First-principles data

## Ba<sub>2</sub>Hf<sub>3</sub>O<sub>8</sub> in C2/m, #12, Al<sub>Hf</sub>, Wyckoff position 4h (0, 0.26, 0.5)
r²SCAN with HSE06 band edges results
zero-phonon line (ZPL) for electron capture at q = 0: 4.57 eV
Franck–Condon relaxation energy on electron trapping by the 0 charge state: 1.51 eV
average phonon energy for electron capture in charge state 0: 47 meV
lower bound on the HR factor for electron capture at charge 0: 32.5
classical electron capture barrier ΔE<sub>b</sub> (initial charge 0): 1.55 eV
PL peak position for radiative electron capture by the 0 charge state: 3.06 eV